Simulation summary

According to r2SCAN+rVV10, Ba3ThSe7 (#44) (for T = 300 K) has a median free path (heat carriers) of 23 nm, a median speed (heat carriers) of 1.6 km/s and a median lifetime (heat carriers) of 11 ps.

According to r2SCAN+rVV10, CrSnSe3 (P21/m) (at 300 K) has a median free path (heat carriers) of 60 nm, a median speed (heat carriers) of 2.1 km/s and a median lifetime (heat carriers) of 22 ps.

At the r2SCAN+rVV10 level, BaGe2As2 (P42mc) (at 300 K) shows a median free path (heat carriers) of 59 nm, a median speed (heat carriers) of 2.2 km/s and a median lifetime (heat carriers) of 24 ps.

According to DFT (r2SCAN), AgMgRhF6 (#163) (for T = 300 K) has a median free path (heat carriers) of 8.8 nm, a median speed (heat carriers) of 1.7 km/s and a median lifetime (heat carriers) of 5.2 ps.